Calculated properties

Compound; Symmetry; Method; Result
La3PdAl3Si2; P-62m; r²SCAN; cell volume (9 atoms) 200.8 Å³
ZnTa₄In₅; P4/mmm; HSE; cell volume (10 atoms) 195.6 Å³
AlCu; P4/mmm; GGA-PBEsol; "cell volume (Z = 1) 26.15 Å³; volume per atom 13.08 Å³"
Cu₂GeTe₃; Imm2; SG4; cell volume (12 atoms) 312.7 Å³
TaRhCu₂; Pmmn; SevenNet-l3i5 (machine-learned potential); "cell volume (8 atoms) 110.7 Å³; volume per atom 13.83 Å³"
GeBi₂Te₄; R3m; r2SCAN+rVV10; cell volume (hexagonal axes, Z = 3) 685.0 Å³
NiAs-type MgS; P63/mmc; r²SCAN; "cell volume (Z = 2) 70.34 Å³; volume per atom 17.58 Å³"
YHBr₂; P6₃/mmc; r2SCAN+rVV10; "cell volume 176.6 Å³; number of formula units Z 2; volume per atom 22.07 Å³"
K₃Ta₄N₈; P-4; r²SCAN; "cell volume 300.5 Å³; number of atoms in the cell 15"
Mg₄TeSe₂S; P-4m2; r²SCAN; cell volume (8 atoms) 216.0 Å³
Ba₁₀InAl₁₀Bi; Pmm2; r²SCAN; "cell volume 722.8 Å³; number of formula units Z 1"
EuLuSi₄N₇; P6₃mc; r²SCAN; "cell volume 300.0 Å³; number of formula units Z 2; volume per atom 11.54 Å³"
CsHgScTe₃; Cmcm; r²SCAN; "cell volume (Z = 4) 865.7 Å³; volume per atom 36.07 Å³"
KNaH2S2; Pm; PET-OMat-S+D3(BJ) (machine-learned potential); cell volume (6 atoms) 116.9 Å³
bcc W; -; EAM (force field); "cell volume 31.70 Å³; number of atoms in the cell 2"
Cs₆Ti₂S₉; Pm; r2SCAN+rVV10; "cell volume 545.9 Å³; number of atoms in the cell 17"
NpCuPO; P4/nmm; r²SCAN; "cell volume (8 atoms) 118.6 Å³; volume per atom 14.83 Å³"
ZrFeRhGa; F-43m; GGA-PBEsol; cell volume (16 atoms) 228.5 Å³
NbNCl₂; Imm2; r2SCAN+rVV10; cell volume (Z = 2) 170.0 Å³
AuAsS₂; Pm; rVV10; "cell volume (Z = 1) 97.84 Å³; volume per atom 24.46 Å³"
Sc3PtIn3Ge2; P-62m; r²SCAN; "cell volume 180.5 Å³; number of formula units Z 1; volume per atom 20.05 Å³"
SnSiO₄; Cmmm; GGA-PBEsol; "cell volume 119.2 Å³; number of formula units Z 2"
RbLiSiF6; P63mc; r²SCAN; "cell volume 246.4 Å³; number of atoms in the cell 18"
YZnAsO; R-3m; GGA-PBEsol; "cell volume (hexagonal axes) 407.9 Å³; number of formula units Z 6"